{"compound": "monoclinic Ba6Ge2NF", "space_group": "P2_1/c, no. 14", "system": "conduction electrons", "method": "r2SCAN with spin–orbit coupling", "remark": "The undoped crystal's own electrons and holes change the coefficient by 10 μV/K or more up to 10¹⁸ per cm³ at 600 K and up to 10¹⁹ at 900 K, and the second set's often at heavier doping and lower temperature too. Those values hang on the gap, and on giving electrons and holes the same relaxation time. r2SCAN usually makes a gap too narrow. HSE06 gives these bands a gap of 0.78 eV", "maximum PF/τ at 300 K [×10¹⁰ W/(m K² s)]": 6.2, "maximum PF/τ at 600 K [×10¹⁰ W/(m K² s)]": 17, "maximum PF/τ at 900 K [×10¹⁰ W/(m K² s)]": 28}
{"compound": "triclinic ZnGaAlTeSe3", "space_group": "P1, no. 1", "system": "positive charge carriers (holes)", "method": "r2SCAN with spin–orbit coupling", "maximum PF/τ at 300 K [×10¹⁰ W/(m K² s)]": 11, "maximum PF/τ at 600 K [×10¹⁰ W/(m K² s)]": 30, "maximum PF/τ at 900 K [×10¹⁰ W/(m K² s)]": 46}